Q: What does r2SCAN meta-GGA give for Ga2RhSc8 (No. 12)?
A: The second-order elastic constant C11 is 109 GPa, the second-order elastic constant C12 is 54.7 GPa, the second-order elastic constant C13 is 51.1 GPa, the second-order elastic constant C22 is 112 GPa, the second-order elastic constant C23 is 70.7 GPa and the second-order elastic constant C33 is 97.4 GPa.

Q: What does DFT (PBEsol) give for B3C3W4 (No. 12) (superlattice with 2/2 periodicity)?
A: The density of states within about 0.4 eV of the Fermi energy is 0.331 states/eV per atom.

Q: What does r²SCAN+U give for VO(PO4) (oxovanadium(V) phosphate) (No. 5)?
A: The incompressibility is 49 GPa.

Q: What does r²SCAN+U give for SrCaVF6 (P-31c)?
A: The modulus of rigidity (G) is 22.0 GPa, the Young's modulus is 59.2 GPa, the Poisson's ratio σ is 0.34, the density is 3.41 g/cm³, the K is 60.5 GPa and the universal anisotropy index A^U is 1.7.

Q: What does r²SCAN+rVV10 with HSE06 band edges give for a Zr9S2(001) contact to NaI(100) (remark: this method failed a lab check: a barrier's change between two metals on one substrate)?
A: The n-type barrier height is 1.05 eV and the p-type barrier height is 3.42 eV.

Q: What does r²SCAN+rVV10 with HSE06 band edges give for a F_S center in BaS4SnZn (No. 43) (Wyckoff position 16b at (0.13, 0.46, 0.88), most favourable chemical potential limit for the defect)?
A: The charge-state +1 formation energy (E_F at the VB maximum) is -0.03 eV, the charge-state 0 formation energy (E_F at the VB maximum) is 2.12 eV and the charge-state -1 formation energy (E_F at the VB maximum) is 3.98 eV.

Q: What does r2SCAN meta-GGA give for Bi4Pt4Ti3 (No. 121)?
A: The incompressibility is 116 GPa.

Task: estimate the r2SCAN meta-GGA result for IrMgY (No. 62).
Answer: hyperbolic window width 0.00 eV and avg. Im ε_inter for λ from 800 to 2500 nm 32

Task: estimate the r²SCAN+rVV10 result for Lu2Te3 (lutetium sesquitelluride) (No. 70).
Answer: shortest Lu–Te bond length 3.00 Å

Task: estimate the r2SCAN meta-GGA result for CHfTeZr (No. 186).
Answer: Hf 5d projected DOS at the Fermi level (states/eV per Hf atom) 0.29, Zr 4d projected DOS at the Fermi level (states/eV per Zr atom) 0.36, C 2p projected DOS at the Fermi level (states/eV per C atom) 0.039, Te 5s projected DOS at the Fermi level (states/eV per Te atom) 0.006 and Te 5p projected DOS at the Fermi level (states/eV per Te atom) 0.044

Task: estimate the r2SCAN meta-GGA result for Co3Fe2 (No. 139).
Answer: net magnetic moment μ 2.3 μB/atom

Task: estimate the r²SCAN+rVV10 result for a Cu2GeTe3(010)/ZrSi2(021) junction.
Answer: ideal work of separation 1.16 J m⁻², minimum atom–atom distance between film and substrate 2.26 Å and interfacial contact potential -0.29 eV

Task: estimate the HSE06 hybrid DFT result for KNiH9C2O10 (P-1).
Answer: calculated bandgap 5.9 eV

Q: What does HSE06 hybrid DFT give for Mg2CdZnTe4 (I-42m) (-2% biaxial strain in the (001) plane)?
A: The calculated bandgap is 2.4 eV.

Q: What does r²SCAN+U, with HSE06's ε∞ give for AlNiO6Te (No. 7)?
A: The highest zone-centre vibrational frequency including the LO shift is 816 cm⁻¹.

Task: estimate the r2SCAN meta-GGA result for Ag4Au2Sn3 (C2/m).
Answer: Ag 4d projected DOS at the Fermi level (states/eV per Ag atom) 0.050, Au 5d projected DOS at the Fermi level (states/eV per Au atom) 0.081, Sn 5s projected DOS at the Fermi level (states/eV per Sn atom) 0.062 and Sn 5p projected DOS at the Fermi level (states/eV per Sn atom) 0.49

Q: What does HSE06 hybrid DFT give for AuRhCu2 (P4/mmm) (remark: doubtful: it relaxed to a cell whose proportions differ from the given one's by over 8%)?
A: The single-crystal elastic constant C13 is 160.5 GPa, the single-crystal elastic constant C33 is 185.1 GPa, the single-crystal elastic constant C44 is 101.6 GPa, the VRH Poisson's ratio is 0.372, the longitudinal wave velocity of the polycrystalline aggregate is 4.224 km s⁻¹ and the S-wave velocity of the polycrystalline material is 1.906 km s⁻¹.

Task: estimate the HSE06 hybrid DFT result for a P_S center in BiCa2S (No. 166) (1 in every 7 substituted).
Answer: ΔE_sub 1.1 eV

Task: estimate the HSE06 hybrid DFT result for B4BaO12V3 (No. 1).
Answer: calculated direct gap E_g^dir 1.30 eV

Task: estimate the HSE06 hybrid DFT result for Br on O's site in amorphous TiO2 (mean over sites) (remark: this method failed its lab check; a learned potential made the glass).
Answer: trap level E_t − E_v (0/+) 3.48 eV and trap depth E_c − E_t (0/+) 0.76 eV

Task: estimate the r²SCAN+U result for BiCo3O8 (C2/m).
Answer: separation of the two highest valence bands in the VBM spin channel 0.00 eV

Task: estimate the r²SCAN + SOC result for Nb3Mn2Al3 (Immm).
Answer: magnetic anisotropy energy density 0.66 MJ/m³ and magnetic anisotropy energy (MAE) 0.26 meV per magnetic atom

Task: estimate the r²SCAN+U result for Ba2CsF11Fe2 (No. 139).
Answer: gap to the next-higher conduction band in the same spin channel 0.00 eV, m_h* 10 mₑ, hole density-of-states effective mass 9.7 mₑ, N_v at 300 K 7.6e+20 per cm³ and separation of the two highest valence bands in the VBM spin channel 0.25 eV

Q: What does r2SCAN meta-GGA give for Hf2Ir2Al (Immm)?
A: The DOS at E_F is 0.60 per eV per atom.

Q: What does r2SCAN meta-GGA give for AgGa3La2 (No. 156)?
A: The average net Bader charge per La atom is 1.44 e, the average net Bader charge per Ag atom is -0.87 e and the average net Bader charge per Ga atom is -0.67 e.

Task: estimate the r²SCAN with HSE06 band edges result for a V_In center in Ag2GaInO4 (No. 164) (atomic chemical potentials pinned by the products of host decomposition) (remark: further charges may be stable).
Answer: charge-state +1 formation energy (E_F at the VB maximum) 4.95 eV, charge-state -1 formation energy (E_F at the VB maximum) 5.89 eV, charge-state -2 formation energy (E_F at the VB maximum) 6.36 eV and charge-state -3 formation energy (E_F at the VB maximum) 7.47 eV

Q: What does DFT-LDA give for Ca3Hf2O7 (I4/mmm) (remark: doubtful: it includes the strain energy of another functional's geometry)?
A: The formation energy is -3.5 eV atom⁻¹.

Task: estimate the r2SCAN meta-GGA result for CaLaPdRh (No. 38).
Answer: atomic volume 23 Å³ per atom

Q: What does DFT-LDA give for GeSeTe (No. 71) (pressure: 4.5 GPa)?
A: The atomic volume is 26 Å³ per atom.

Q: What does r2SCAN meta-GGA give for LaIrGe (P213)?
A: The Re(ε) at 633 nm is 3.9 and the imaginary part of the relative permittivity at 633 nm is 20.

Q: What does r2SCAN meta-GGA give for ordered Hf2.5Ti0.5In (No. 139)?
A: The average Bader volume of Hf is 21.3 Å³, the average Bader volume of Ti is 14.1 Å³ and the average Bader volume of In is 25.5 Å³.

Q: What does r²SCAN+rVV10 give for CeRb2Sc2Se6 (No. 12)?
A: The modulus of rigidity (G) is 19.2 GPa, the Young's modulus is 48.5 GPa, the Poisson's ratio σ is 0.26, the density is 4.33 g/cm³, the K is 33.9 GPa and the universal anisotropy index A^U is 0.81.